ZrPdIn$_5$ (P4/mmm, No. 123); PET-MAD-S 1.6 (machine-learned potential); formation energy from the elements -0.36 eV per atom
Sr$_2$Y$_2$O$_5$ (P2$_1$/m, No. 11); r2SCAN; formation energy from the elements -3.45 eV per atom
Mg3Al2O6 (R3m); PBEsol; formation energy from the elements -2.78 eV per atom
AgBi$_2$O$_2$(PO$_4$) (P2$_1$, No. 4); r2SCAN+rVV10; formation energy from the elements -1.65 eV per atom
Fe$_{23}$O$_{25}$ (P$\bar{1}$, No. 2); r2SCAN+U; formation energy from the elements -1.46 eV per atom
RuNiAu$_2$ (P4mm, No. 99); r2SCAN (remark: doubtful: the cells may be in different spin or electronic states, so their differences needn't come from the stated change); formation energy from the elements 0.21 eV per atom
ScSiO$_2$N (C2/m, No. 12); r2SCAN; formation energy from the elements -2.71 eV per atom
cotunnite-type PbBr$_2$ (Pnma, No. 62); r2SCAN+D3; formation energy from the elements -1.06 eV per atom; vs expt.: formation enthalpy -66.2 kcal/mol (PbCl2 type, 298 K)
Mg26Cd9SnTe36 (P-4m2); HSEsol; formation energy from the elements -0.86 eV per atom
Y$_2$ScCSb (P4/mmm, No. 123); r2SCAN; formation energy from the elements -0.81 eV per atom
Cd$_3$Hg$_3$S$_4$Se$_2$ (P3m1, No. 156); r2SCAN+D3(BJ) (remark: doubtful: it includes the strain energy of another functional's geometry); formation energy from the elements -0.54 eV per atom
Mg$_4$ZnCdSe$_6$ (P1, No. 1); optPBE-vdW; formation energy from the elements -1.11 eV per atom
Ca$_2$AgAu$_6$ (P$\bar{3}$m1, No. 164); r2SCAN; formation energy from the elements -0.49 eV per atom
IrCu2Al7 (P4/mnc); r2SCAN; formation energy from the elements -0.42 eV per atom
RbTl2Sn2Cl7 (Imm2); r2SCAN+rVV10; formation energy from the elements -1.35 eV per atom
Hf$_3$ZrSi$_2$Te$_2$ (P3m1, No. 156); HSE06; formation energy from the elements -0.89 eV per atom